According to DFT (r2SCAN), Cs3 O4 P1 (space group Pnma, No. 62) has an electron–LO-phonon coupling constant α_e of 4.30, a polaronic binding energy of a conduction electron of 137 meV, an e⁻ polaron eff. mass of 1.6 m_e, a Fröhlich electron-phonon coupling parameter for holes of 12.5 and an average longitudinal optical (LO) phonon energy of 30 meV.